We ran r2SCAN on Al$_3$NP$_2$ in P3m1, No. 156 and found that its unit-cell volume (Z = 1) is 101.1 Å³ and its volume per atom is 16.84 Å³.
We ran r2SCAN+rVV10 on Hg$_2$Te in Imm2, No. 44 and found that its unit cell volume (Z = 12) is 1178 Å³.
We ran Stillinger-Weber (force field) on CdHg$_3$ZnS$_5$ in R3m, No. 160 and found that its cell volume (hexagonal axes, 30 atoms) is 717.0 Å³.
When cobalt ferrite (CoFe$_2$O$_4$) in Fd-3m, No. 227 is calculated with rigid-ion Morse (force field), the unit cell volume (Z = 8) is 577.1 Å³.
We ran AM05 on Ga$_4$AlSb$_4$As in I-4m2, No. 119 and found that its cell volume (20 atoms) is 553.5 Å³.
We ran PET-OMat-S (machine-learned potential) on Hf$_4$W$_3$ in Imm2, No. 44 and found that its unit-cell volume (14 atoms) is 270.2 Å³.
We ran PET-OMat-S (machine-learned potential) on IrPtGe$_2$ in Pmn2$_1$, No. 31 and found that its conventional cell volume (8 atoms) is 130.9 Å³.
We ran r2SCAN on LuGeF$_7$ in P6$_3$/m, No. 176 and found that its unit cell volume is 714.4 Å³ and its number of atoms in the cell is 54.
When MgTi2O4 in Fd-3m is calculated with GFN1-xTB (tight binding), the cell volume V is 516.8 Å³ and the number of atoms in the cell is 56.
When Y$_4$O$_4$I$_3$Br in Cm, No. 8 is calculated with HSE06+D3(BJ), the volume of the unit cell is 576.0 Å³ and the number of formula units Z is 2.
When Ru4Rh in I4/mmm is calculated with PET-OMat-S (machine-learned potential), the unit-cell volume (10 atoms) is 138.7 Å³.
We ran r2SCAN on W5Si3 in I4/mcm and found that its unit cell volume (32 atoms) is 457.0 Å³ and its volume per atom is 14.28 Å³.